Q: What does revTPSS give for La3CoSi5 [R32]?
A: The magnetic moment is 0.00 μB per atom.

Task: estimate the r2SCAN+rVV10 result for indium(III) telluride [P61].
Answer: magnetic moment 0.00 μB per atom

Task: estimate the r2SCAN+rVV10 result for Pb3Bi2Te2Se4 [R-3m].
Answer: magnetic moment 0.00 μB per atom

Q: What does r2SCAN give for Li5SbSe [I41md]?
A: The magnetic moment is 0.00 μB per atom.